Computed values

compound; symmetry; system; functional; remark; result
TaNb3W2Mo2; I4mm; -; WC; doubtful: it includes the strain energy of another functional's geometry; formation energy referenced to the P4/mmm phases of Ta2WMo and Nb2WMo -0.743 meV per atom
orthorhombic ScB2C2(100); Pbam; top layer C, then C, ScB and B; r2SCAN; -; mean of the two principal surface stresses (tension positive) 3.1 N/m
orthorhombic CsRbNp2Cu2S6; Amm2; -; LDA; -; "DOS near EF (about ±0.4 eV) 1.086 states/eV per atom; spin polarization P close to the Fermi level 99.94 %; largest local spin magnetic moment μ_spin 3.154 μ_B"
Cs2TlPaS4; P2/m; -; r2SCAN+rVV10; -; "stiffness matrix element C11 54.9 GPa; stiffness matrix element C12 18.6 GPa; stiffness matrix element C13 18.7 GPa; stiffness matrix element C22 68.0 GPa; stiffness matrix element C23 21.9 GPa; stiffness matrix element C33 62.6 GPa"